At the r2SCAN level, C3Cr4Ge3Hf2 (C2/c) shows a states at the Fermi level per eV per atom of its element (Hf 5d) of 0.42, a states at the Fermi level per eV per atom of its element (Cr 3d) of 0.89, a states at the Fermi level per eV per atom of its element (Ge 4s) of 0.019, a states at the Fermi level per eV per atom of its element (Ge 4p) of 0.25 and a states at the Fermi level per eV per atom of its element (C 2p) of 0.074.
At the r2SCAN level, AlLaSi (I4_1md) shows a states at the Fermi level per eV per atom of its element (La 5d) of 0.17, a states at the Fermi level per eV per atom of its element (La 4f) of 0.028, a states at the Fermi level per eV per atom of its element (Al 3p) of 0.060 and a states at the Fermi level per eV per atom of its element (Si 3p) of 0.046.
At the r2SCAN level, B4Ir3Sc (P6_3/m) shows a states at the Fermi level per eV per atom of its element (Sc 3d) of 0.13, a states at the Fermi level per eV per atom of its element (Ir 5d) of 0.15 and a states at the Fermi level per eV per atom of its element (B 2p) of 0.049.
According to r2SCAN, IrLaRh (Imma) has a states at the Fermi level per eV per atom of its element (La 5d) of 0.19, a states at the Fermi level per eV per atom of its element (La 4f) of 0.031, a states at the Fermi level per eV per atom of its element (Rh 4d) of 0.37 and a states at the Fermi level per eV per atom of its element (Ir 5d) of 0.53.
According to r2SCAN, Ni3RuSi2 (Pmc2_1) has a states at the Fermi level per eV per atom of its element (Ni 3d) of 0.34, a states at the Fermi level per eV per atom of its element (Ru 4d) of 0.63 and a states at the Fermi level per eV per atom of its element (Si 3p) of 0.15.
According to r2SCAN, CaO6PtSb (P-31c) has a states at the Fermi level per eV per atom of its element (Ca 3d) of 0.038, a states at the Fermi level per eV per atom of its element (Pt 5d) of 1.43, a states at the Fermi level per eV per atom of its element (Sb 5s) of 0.016, a states at the Fermi level per eV per atom of its element (Sb 5p) of 0.034 and a states at the Fermi level per eV per atom of its element (O 2p) of 0.46.
At the r2SCAN level, Si2VZr2 (P4/mbm) shows a states at the Fermi level per eV per atom of its element (Zr 4d) of 0.67, a states at the Fermi level per eV per atom of its element (V 3d) of 1.07 and a states at the Fermi level per eV per atom of its element (Si 3p) of 0.079.
At the r2SCAN level, Co3CrMn2 (Cmmm) shows a states at the Fermi level per eV per atom of its element (Cr 3d) of 1.17, a states at the Fermi level per eV per atom of its element (Mn 3d) of 0.37 and a states at the Fermi level per eV per atom of its element (Co 3d) of 0.29.